First-principles data

tetragonal Cu$_2$Mo$_3$ in I4/mmm / mBEEF / cell volume V 139.7 Å³ / number of atoms in the cell 10 / volume per atom 13.97 Å³
monoclinic GdS$_2$H$_2$Cl in P2$_1$/m / r²SCAN+rVV10 / cell volume V (Z = 2) 209.3 Å³ / volume per atom 17.44 Å³
rhombohedral Al$_3$AuZr$_2$ in R$\bar{3}$m / hybrid DFT (HSE06) / cell volume V (hexagonal axes) 317.4 Å³ / number of atoms in the cell 18
triclinic Sn$_4$MoLaBa$_{10}$P$_{12}$ in P1 / r²SCAN+rVV10 / cell volume V 867.4 Å³ / number of atoms in the cell 28
orthorhombic Sn$_2$IrMg in Cmcm / vdW-DF2 / cell volume V 368.4 Å³ / number of formula units Z 4 / volume per atom 23.03 Å³
monoclinic Zr$_2$In$_2$Se$_3$S$_3$ in Pm / PET-OMat-S (machine-learned potential) / cell volume V (10 atoms) 259.6 Å³
tetragonal Cr$_2$La$_2$SrO$_7$ in I4/mmm / r²SCAN+U / cell volume V 305.8 Å³ / number of formula units Z 2
tetragonal MoTa$_2$Si$_6$ in I4/mmm / DFT (LDA) / cell volume V 248.3 Å³ / number of formula units Z 2 / volume per atom 13.79 Å³
triclinic C$_{16}$H$_{18}$N$_2$O$_9$ in P1 / r²SCAN+rVV10 / cell volume V (45 atoms) 397.4 Å³
cubic La$_3$MgO in Pm$\bar{3}$m / HSE12s / cell volume V (5 atoms) 135.1 Å³
cubic BiAgK$_2$Cl$_6$ in Fm$\bar{3}$m / CHGNet 0.3.0+D3(BJ) (machine-learned potential) / cell volume V (Z = 4) 1204 Å³ / volume per atom 30.10 Å³
Hf2NbIrO8 in Cmm2 / DFT-PBEsol / cell volume V 284.6 Å³ / number of formula units Z 2
rhombohedral Sn$_3$Mg$_2$S$_5$ in R$\bar{3}$m / PET-OMat-S (machine-learned potential) / cell volume V (hexagonal axes) 662.0 Å³ / number of formula units Z 3
tetragonal Al$_4$Nb$_2$Y in I4/mmm / DFT (r2SCAN) / cell volume V (14 atoms) 259.4 Å³
rhombohedral AsK₄PZn in R3m / PET-OMAD-S (machine-learned potential) / cell volume V (hexagonal axes) 720.5 Å³ / number of atoms in the cell 21
hexagonal WTaB$_4$ in P$\bar{6}$m2 / PET-OMat-S (machine-learned potential) / cell volume V 114.3 Å³ / number of formula units Z 2
hexagonal CaTeO$_4$ in P6$_2$22 / MACE-MPA-0 (machine-learned potential) / cell volume V (Z = 3) 342.2 Å³
CuAu-type IrNb / N12 / cell volume V (2 atoms) 31.27 Å³
cubic BiSi$_3$ in Im$\bar{3}$m / SevenNet-0 (machine-learned potential) / cell volume V 166.3 Å³ / number of formula units Z 2
monoclinic Pb$_2$Ag$_2$Se$_3$ in C2/m / DFT (r2SCAN) / cell volume V 378.5 Å³ / number of formula units Z 2
trigonal ordered Ga$_{0.5}$Al$_{0.5}$As in P3m1 / GFN1-xTB (tight binding) / cell volume V (4 atoms) 91.25 Å³ / volume per atom 22.81 Å³
tetragonal TaSbSe$_5$ in I4mm / DFT-PBE / cell volume V 657.4 Å³ / number of formula units Z 2 / volume per atom 46.96 Å³
hexagonal AgPt in P$\bar{6}$m2 / DFT-PBEsol / cell volume V 31.29 Å³ / number of atoms in the cell 2
trigonal TaMg$_2$CuO$_5$ in P31m / DFT (r2SCAN) / cell volume V (Z = 3) 302.4 Å³
orthorhombic Pd$_2$CoTi$_3$Ge$_3$ in Amm2 / DFT (r2SCAN) / cell volume V 267.4 Å³ / number of formula units Z 2 / volume per atom 14.86 Å³
AuNiIn8 in C222 / DFT-PBEsol / cell volume V (Z = 2) 463.9 Å³
Ti4WCuC4 in P-6m2 / DFT (r2SCAN) / cell volume V (Z = 1) 112.1 Å³ / volume per atom 11.21 Å³
monoclinic InSi$_2$Sb in Cc / r²SCAN+rVV10 / cell volume V 4397 Å³ / number of atoms in the cell 160 / volume per atom 27.48 Å³
monoclinic GeSi$_3$C$_6$ in Cm / rMS-RPBEl / cell volume V 197.2 Å³ / number of formula units Z 2
triclinic V$_2$Pb$_2$O$_7$ in P$\bar{1}$ / r²SCAN+rVV10 / cell volume V (Z = 2) 299.4 Å³
WAsI in P-6m2 / PBE+D3(BJ) / cell volume V 123.9 Å³ / number of formula units Z 2
hexagonal WS$_2$ in P6$_3$/mmc / PET-OMat-S+D3(BJ) (machine-learned potential) / cell volume V 105.8 Å³ / number of atoms in the cell 6